Computed values

crystal  space group  case  theory  remark  result
Ba6PtTi5O18  P3m1  at 600 K  r2SCAN  -  phononic part of the thermal conductivity 1.6 W m-1 K-1; lattice contribution to thermal conductivity in the isotopically pure limit 1.6 W m-1 K-1; κph with boundary scattering for 100 nm grains 1.5 W m-1 K-1; lattice thermal diffusivity 0.56 mm²/s; volumetric specific heat at constant volume 2.91 MJ/(m³ K); heat-capacity-weighted relative anharmonic linewidth (% of phonon frequency) 8.0
YbVO4  I41/amd  at 300 K  r2SCAN  -  a-axis phonon thermal conductivity κph 4.8 W m-1 K-1; lattice thermal conductivity κl in the b direction 4.8 W m-1 K-1; lattice thermal conductivity along the c axis 5.9 W m-1 K-1
TiZrCa2O6  P2_1/c  temperature: 300 K  r2SCAN  -  phononic part of the thermal conductivity 4.3 W m-1 K-1; lattice contribution to thermal conductivity in the isotopically pure limit 4.3 W m-1 K-1; κph with boundary scattering for 100 nm grains 3.5 W m-1 K-1; lattice thermal diffusivity 1.6 mm²/s; volumetric specific heat at constant volume 2.73 MJ/(m³ K); heat-capacity-weighted relative anharmonic linewidth (% of phonon frequency) 3.0
UCdO4  Cmmm  temperature: 600 K  r2SCAN  -  a-axis phonon thermal conductivity κph 4.4 W m-1 K-1; lattice thermal conductivity κl in the b direction 2.9 W m-1 K-1; lattice thermal conductivity along the c axis 6.1 W m-1 K-1
MoSi2-type Ti2Pd  I4/mmm  at 600 K  r2SCAN  metallic, and in good metals electrons carry most of the heat; by r2SCAN, their part is 47 W/(m K) at 300 K; the lattice part leaves out scattering by electrons, so may be too high  a-axis phonon thermal conductivity κph 5.0 W m-1 K-1; lattice thermal conductivity κl in the b direction 5.0 W m-1 K-1; lattice thermal conductivity along the c axis 4.1 W m-1 K-1
BeO2H2  P2_12_12_1  temperature: 300 K  r2SCAN  -  phononic part of the thermal conductivity 12 W m-1 K-1; lattice contribution to thermal conductivity in the isotopically pure limit 12 W m-1 K-1; κph with boundary scattering for 100 nm grains 8.4 W m-1 K-1; lattice thermal diffusivity 4.6 mm²/s; volumetric specific heat at constant volume 2.57 MJ/(m³ K)
fergusonite TaGdO4  C2/c  temperature: 300 K  r2SCAN  -  phononic part of the thermal conductivity 5.5 W m-1 K-1; lattice contribution to thermal conductivity in the isotopically pure limit 5.5 W m-1 K-1; κph with boundary scattering for 100 nm grains 3.9 W m-1 K-1; lattice thermal diffusivity 2.2 mm²/s; volumetric specific heat at constant volume 2.52 MJ/(m³ K); heat-capacity-weighted relative anharmonic linewidth (% of phonon frequency) 2.2
MoW3Te6Se2  P-6m2  temperature: 300 K  r2SCAN+rVV10  -  a-axis phonon thermal conductivity κph 32 W m-1 K-1; lattice thermal conductivity κl in the b direction 32 W m-1 K-1; lattice thermal conductivity along the c axis 1.1 W m-1 K-1
ordered Ga0.5Al0.5Sb  I-42d  temperature: 600 K  r2SCAN+rVV10  -  a-axis phonon thermal conductivity κph 18 W m-1 K-1; lattice thermal conductivity κl in the b direction 18 W m-1 K-1; lattice thermal conductivity along the c axis 17 W m-1 K-1
delta-Mn2GeO4  -  temperature: 300 K  r2SCAN+U  -  a-axis phonon thermal conductivity κph 7.3 W m-1 K-1; lattice thermal conductivity κl in the b direction 6.5 W m-1 K-1; lattice thermal conductivity along the c axis 12 W m-1 K-1
AlTi2C MAX phase  -  temperature: 600 K  r2SCAN  metallic, and in good metals electrons carry most of the heat; by r2SCAN, their part is 65 W/(m K) at 300 K; the lattice part leaves out scattering by electrons, so may be too high  a-axis phonon thermal conductivity κph 15 W m-1 K-1; lattice thermal conductivity κl in the b direction 15 W m-1 K-1; lattice thermal conductivity along the c axis 8.5 W m-1 K-1
MnMg2F6  P-31m  temperature: 300 K  r2SCAN+U  -  a-axis phonon thermal conductivity κph 8.8 W m-1 K-1; lattice thermal conductivity κl in the b direction 8.8 W m-1 K-1; lattice thermal conductivity along the c axis 6.8 W m-1 K-1
PdAgF4  C2/m  temperature: 300 K  r2SCAN  -  a-axis phonon thermal conductivity κph 1.2 W m-1 K-1; lattice thermal conductivity κl in the b direction 1.9 W m-1 K-1; lattice thermal conductivity along the c axis 3.2 W m-1 K-1
Au3CsS2  P-3m1  temperature: 300 K  r2SCAN+rVV10  -  a-axis phonon thermal conductivity κph 0.76 W m-1 K-1; lattice thermal conductivity κl in the b direction 0.76 W m-1 K-1; lattice thermal conductivity along the c axis 0.44 W m-1 K-1
Ba2GaSnP  P21/m  at 300 K  r2SCAN+rVV10  -  a-axis phonon thermal conductivity κph 1.4 W m-1 K-1; lattice thermal conductivity κl in the b direction 4.0 W m-1 K-1; lattice thermal conductivity along the c axis 1.5 W m-1 K-1
In2Si2O7  C2/m  temperature: 300 K  r2SCAN  -  phononic part of the thermal conductivity 9.5 W m-1 K-1; lattice contribution to thermal conductivity in the isotopically pure limit 9.5 W m-1 K-1; κph with boundary scattering for 100 nm grains 5.6 W m-1 K-1; lattice thermal diffusivity 4.0 mm²/s; volumetric specific heat at constant volume 2.35 MJ/(m³ K); heat-capacity-weighted relative anharmonic linewidth (% of phonon frequency) 1.6
Cu3Ti  Pmmn  temperature: 600 K  r2SCAN  metallic, and in good metals electrons carry most of the heat; by r2SCAN, their part is 26 W/(m K) at 300 K; the lattice part leaves out scattering by electrons, so may be too high  phononic part of the thermal conductivity 3.0 W m-1 K-1; lattice contribution to thermal conductivity in the isotopically pure limit 3.0 W m-1 K-1; κph with boundary scattering for 100 nm grains 2.6 W m-1 K-1; lattice thermal diffusivity 0.92 mm²/s; volumetric specific heat at constant volume 3.23 MJ/(m³ K); heat-capacity-weighted relative anharmonic linewidth (% of phonon frequency) 3.4
suredaite (SnPbS3)  -  temperature: 600 K  r2SCAN+rVV10  -  a-axis phonon thermal conductivity κph 0.56 W m-1 K-1; lattice thermal conductivity κl in the b direction 1.6 W m-1 K-1; lattice thermal conductivity along the c axis 0.58 W m-1 K-1
FeEuTeO6  P-31c  temperature: 300 K  r2SCAN+U  -  a-axis phonon thermal conductivity κph 5.9 W m-1 K-1; lattice thermal conductivity κl in the b direction 5.9 W m-1 K-1; lattice thermal conductivity along the c axis 5.6 W m-1 K-1
CrB2F8  C2/c  temperature: 300 K  r2SCAN+U  -  a-axis phonon thermal conductivity κph 0.92 W m-1 K-1; lattice thermal conductivity κl in the b direction 0.58 W m-1 K-1
CrBiTeO6  P-31c  temperature: 300 K  r2SCAN+U  -  a-axis phonon thermal conductivity κph 7.1 W m-1 K-1; lattice thermal conductivity κl in the b direction 7.1 W m-1 K-1; lattice thermal conductivity along the c axis 5.1 W m-1 K-1
HfBa4S6  R-3c  temperature: 600 K  r2SCAN+rVV10  -  phononic part of the thermal conductivity 0.95 W m-1 K-1; lattice contribution to thermal conductivity in the isotopically pure limit 0.95 W m-1 K-1; κph with boundary scattering for 100 nm grains 0.79 W m-1 K-1; lattice thermal diffusivity 0.66 mm²/s; volumetric specific heat at constant volume 1.45 MJ/(m³ K); heat-capacity-weighted relative anharmonic linewidth (% of phonon frequency) 5.4
ordered Mg0.5Cd0.5S  I-42d  temperature: 300 K  r2SCAN  -  a-axis phonon thermal conductivity κph 8.3 W m-1 K-1; lattice thermal conductivity κl in the b direction 8.3 W m-1 K-1; lattice thermal conductivity along the c axis 8.6 W m-1 K-1
GaSr3N3  P6_3/m  temperature: 600 K  r2SCAN  -  a-axis phonon thermal conductivity κph 2.3 W m-1 K-1; lattice thermal conductivity κl in the b direction 2.3 W m-1 K-1; lattice thermal conductivity along the c axis 3.3 W m-1 K-1